{"formula": "ZrP2O6Cl2", "sg": "P-3m1", "xc": "r2SCAN+D3(BJ)", "volume of the conventional unit cell [Å³]": 173.8, "number of atoms in the cell": 11}